Within PET-OMat-S (machine-learned potential), B2 HfCo (remark: not the ground state) is found to have a unit cell volume (Z = 1) of 31.49 Å³.

Within DFT (r2SCAN), AgBC4P3N (#160) is found to have a unit-cell volume (hexagonal axes) of 740.8 Å³ and a number of formula units Z of 3.

Within DFT-PBEsol, the cadmium yttrium scandium nitride CdY2ScN (#123) is found to have a unit cell volume of 101.1 Å³ and a number of formula units Z of 1.

Within DFT (r2SCAN), Fe5B3 (I4/mcm) is found to have a cell volume V (32 atoms) of 286.7 Å³.

ordered Mg0.125Zn0.875O (#8) was studied in PET-OMAD-S+D3(BJ) (machine-learned potential), where its unit cell volume (32 atoms) equals 371.4 Å³ and its volume per atom equals 11.61 Å³.

Within r2SCAN+U+rVV10, the vanadium oxide V2O5 (#129) is found to have a unit cell volume of 173.6 Å³ and a number of atoms in the cell of 14.

the lithium sodium gold oxide Li2NaAuO (#123) was studied in SevenNet-l3i5+D3(BJ) (machine-learned potential), where its cell volume V (5 atoms) equals 71.56 Å³ and its volume per atom equals 14.31 Å³.

the neodymium nickel boride Nd3Ni13B2 (#191) was studied in BLYP, where its cell volume equals 252.7 Å³ and its number of formula units Z equals 1.

defect chalcopyrite CdGa2S4 (#82) was studied in DFT-PBEsol, where its unit-cell volume equals 309.9 Å³ and its number of formula units Z equals 2.

intermetallic Tb2Pt3Ni4In16 (#65) was studied in DFT-PBE, where its unit cell volume (Z = 2) equals 1072 Å³.

Within hybrid DFT (HSE06), the hafnium vanadium manganese silicide HfVMnSi2 (#12) (remark: doubtful) is found to have a cell volume V of 302.4 Å³, a number of formula units Z of 4 and a volume per atom of 15.12 Å³.

Within DFT (r2SCAN), Ac2PtHg2Tl2In4 (P4/mmm) is found to have a volume of the unit cell of 299.4 Å³ and a number of atoms in the cell of 11.